First-principles data

formula; symmetry; theory; result
Hg4Zn2S3Se3; P3m1; PET-OMAD-S (machine-learned potential); "cell volume V 297.9 Å³; number of formula units Z 1"
CoGaSn; F-43m; DFT-r2SCAN; conventional cell volume (12 atoms) 203.0 Å³
In4PbBi3; I4/mcm; r²SCAN+rVV10; "cell volume 930.6 Å³; number of formula units Z 4; volume per atom 29.08 Å³"
Hf2Ti2CrC5; R-3m; DFT-PBEsol; "cell volume V (hexagonal axes) 313.2 Å³; number of atoms in the cell 30"